Computed values

## Nb5Pd (Cmmm)
r2SCAN results
unit cell volume: 208.9 Å³
number of formula units Z: 2

## YMn6Sn4Ge2 (P6/mmm)
r2SCAN results
unit-cell volume (13 atoms): 237.4 Å³
volume per atom: 18.26 Å³

## Lu3Sc5Te (P-62m)
PBE results
unit cell volume: 233.6 Å³
number of formula units Z: 1

## ScHf5 (P-62m)
r2SCAN results
unit cell volume (6 atoms): 135.2 Å³

## Mg6MnN5 (P6_3/mcm)
r2SCAN results
volume of the conventional unit cell: 293.3 Å³
number of atoms in the cell: 24

## Pt2Al3 (P-3m1)
HSE06 results
unit cell volume (5 atoms): 79.46 Å³
volume per atom: 15.89 Å³

## YGaN2 (P3m1)
PET-MAD-S 1.6 (machine-learned potential) results
volume of the unit cell (4 atoms): 59.45 Å³

## Ge2TeSe (Cm)
r2SCAN+rVV10 results
unit cell volume (8 atoms): 201.0 Å³
volume per atom: 25.12 Å³